* ordered Mg0.5Hg0.5Se (Pmn21, No. 31): hybrid DFT (HSE06) computed electronic band gap 1.32 eV